Calculated properties

The point defect F_Te in AgInMg2Te4 [I-42m, #121] was studied in r2SCAN+rVV10 with HSE06 band edges, where its number of unpaired electrons in the +1 charge state equals 0.00, its number of unpaired electrons in the 0 charge state equals 1 and its number of unpaired electrons in the -1 charge state equals 0.00. Within r2SCAN+rVV10, Cl4CuGaTe4 [P21/c, #14] is found to have an electron m* (∥ b) of 0.34 m0, an electron mass 13° off the ab-plane normal of 9.5 m0 and an effective mass of electrons at an angle of 13° to the crystallographic a axis of 14 m0. Within r2SCAN with spin–orbit coupling, mobile holes (h⁺) in BeN4Si2Zn [I-4, #82] is found to have a thermopower at 900 K for a doping level of 1e+18 cm⁻³ of 889 μV/K, a thermopower at 900 K for a doping level of 1e+19 cm⁻³ of 691 μV/K, a thermopower at 900 K for a doping level of 1e+20 cm⁻³ of 493 μV/K and a thermopower at 900 K for a doping level of 1e+21 cm⁻³ of 299 μV/K. Within PBEsol, O8SnZr3 [P-43m, #215] is found to have a Hill-averaged shear modulus GH of 54.50 GPa, a Young's modulus (Voigt–Reuss–Hill average) of 151.3 GPa, a stiffness matrix element C11 of 377.6 GPa, a stiffness matrix element C12 of 149.1 GPa, a stiffness matrix element C44 of 31.53 GPa and a Poisson's ratio (Hill) of 0.388. Within LDA+SOC, Bi2KPb2Rb [P3m1, #156] is found to have a calculated band-gap energy of 0.0 eV. Within r2SCAN, Bi2W3O10(TeO3)2 [C2/c] is found to have a 11 component of the elastic stiffness tensor in Voigt notation of 92.6 GPa, a 12 component of the elastic stiffness tensor in Voigt notation of 29.6 GPa, a 13 component of the elastic stiffness tensor in Voigt notation of 23.6 GPa, a 22 component of the elastic stiffness tensor in Voigt notation of 137 GPa, a 23 component of the elastic stiffness tensor in Voigt notation of 45.1 GPa and a 33 component of the elastic stiffness tensor in Voigt notation of 103 GPa. Within r2SCAN, the (001) surface plane of BaGaInMg2 [I4mm, #107] (outermost layer a half layer of Ba, subsurface Ga and, on the other side, outermost layer a half layer of Ba, subsurface In) is found to have an avg. surface energy γs of 0.87 J/m^2 and a half the trace of the mean surface stress tensor (tensile positive) of 0.1 N/m. Al2As3Ga4Sb3 [P3m1, #156] ((0001) in-plane biaxial strain of -1.5%) was studied in MACE-MPA-0 (machine-learned potential), where its volume equals 26 A^3/atom. Within r2SCAN, ordered Pt5Sn0.5Ge0.5 [P-1, #2] is found to have a ρ of 18.93 g cm⁻³, a mean NN distance of 2.677 Å, a lattice parameter a of 4.795 Å, a b of 6.200 Å, a cell parameter along the c axis of 6.933 Å and an average nearest-neighbor distance around Ge (CN = 12) of 2.790 Å. Within rev-vdW-DF2, HfIn3Ti2 [P-3m1, #164] is found to have a DOS near EF (about ±0.2 eV) of 0.917 states/eV per atom. Within r2SCAN, B2BeO4 [Cc, #9] is found to have a B0 of 250 GPa. Se4TaV [P2/c, #13] was studied in PBEsol, where its minimum optical phonon frequency ω_min at the Γ point (imaginary modes negative) equals 62.98 cm⁻¹. Within r2SCAN, In6SnSr [Cmmm, #65] is found to have a first-neighbor distance r(In–In) of 2.99 Å, a first-neighbor distance r(In–Sn) of 3.09 Å and a first-neighbor distance r(Sr–In) of 3.36 Å. Within r2SCAN+rVV10, Cu2Te3V [P21/m, #11] is found to have a magnetic moment of 0.0 μB/atom. zinc tungstate (010) covered by platinum (111) was studied in r2SCAN+rVV10, where its shortest interatomic distance across the interface equals 2.20 Å and its interfacial dipole energy equals 0.80 eV. B6BaIr12 [R-3m, #166] was studied in r2SCAN, where its modulus of the boron nuclear quadrupole coupling e²Qq/h equals 0.495 MHz and its highest pure quadrupole resonance frequency of boron equals 0.277 MHz. Within r2SCAN+rVV10, AgScSnTe3 [P21/m, #11] is found to have a volume of 28 A^3/atom. Within r2SCAN, TiMoIr6 [P-6m2] is found to have a real part ε1 of the complex permittivity for 633 nm light of 21 and an imaginary part of the dielectric constant at a wavelength of 633 nm of 42. MoNb2O8 [P1, #1] was studied in r2SCAN, where its static dielectric constant ε0 equals 23. Within r2SCAN, Y8PtSe4S3 [R-3m] is found to have an electronic DOS at the Fermi energy of 0.35 per eV per atom. Within CAM-B3LYP, AgBiF4 [I41/amd] (+2.4% biaxial strain in the (001) plane, other dimensions held) is found to have a minimum optical phonon frequency ω_min at the Γ point (imaginary modes negative) of -89.70 cm⁻¹. Within r2SCAN, silver yttrium double molybdate [C2/m, #12] is found to have an occupation n_2p per O atom of 4.8 and an occupied O 2p band center relative to the valence band maximum of -2.97 eV. Within r2SCAN+rVV10, Zr3GeO8 (101) covered by trigonal germanium dioxide (10-10) is found to have an ideal work of separation of 2.74 J/m^2, a shortest interatomic distance across the interface of 1.75 Å and an interfacial dipole energy of 2.58 eV. C5H8AgBrN2 [C2/m, #12] was studied in r2SCAN+rVV10 (remark: has imaginary modes; without LO-TO splitting), where its highest optical phonon frequency at Γ equals 3233 cm⁻¹. Within r2SCAN, SrSc2Si3O10 [P21/m] (at 600 K) is found to have a cutoff frequency for 50% of the phonon heat transport in 100 nm grains of 79 cm⁻¹ and a cutoff frequency for 90% of the phonon heat transport in 100 nm grains of 374 cm⁻¹. Within rev-vdW-DF2, Al2Ga2In2SeTe5 [Cm, #8] (+3% uniaxial deformation along [010]) is found to have an E(ε) − E(0) of 4.321 meV/atom and a σ_uniaxial (tensile > 0) of 1.459 GPa. Within HSE06 with spin–orbit coupling, mobile holes (h⁺) in ordered Sn0.5Ge0.5Te [R-3m, #166] is found to have a thermopower at 300 K for a doping level of 1e+18 cm⁻³ of 261 μV/K, a thermopower at 300 K for a doping level of 1e+19 cm⁻³ of 149 μV/K, a thermopower at 300 K for a doping level of 1e+20 cm⁻³ of 87 μV/K and a thermopower at 300 K for a doping level of 1e+21 cm⁻³ of 37 μV/K. Within r2SCAN+rVV10, BiSb [R-3m] is found to have a first-neighbor distance r(Bi–Sb) of 2.99 Å. Within r2SCAN+rVV10, Cmcm La3TaO7(001) on Fd-3m La2Hf2O7(110) is found to have an ideal work of separation of 1.71 J/m^2 and a shortest interatomic distance across the interface of 1.93 Å. Within optB86b-vdW, BiP3Y4 [Cmmm, #65] is found to have a DOS near EF (about ±0.2 eV) of 0.127 states/eV per atom. Na4Np3S8Th [R-3m, #166] was studied in r2SCAN, where its m(Th) equals 0.14 μ_B and its m(Np) equals 3.73 μ_B. Bi2MnSbO8 [Cmmm] was studied in r2SCAN+U, where its largest on-site spin moment (sphere-integrated) equals 3.56 μ_B.